{"compound": "Al₄P₃N", "space_group": "Pm3̄m, No. 221", "method": "TM", "remark": "doubtful: the cell and its end members may not have kept one structure", "AlN–AlP mixing energy (Fm3̄m endmembers as reference) [meV/atom]": 381.0}